First-principles data

1. black zinc diphosphide: r2SCAN binding energy Eb of the Frohlich hole polaron 7 meV, electron polaron binding energy (Fröhlich model) 5 meV
2. cubic Fr2PdCl6 in Fm-3m: r2SCAN binding energy Eb of the Frohlich hole polaron 81 meV, electron polaron binding energy (Fröhlich model) 44 meV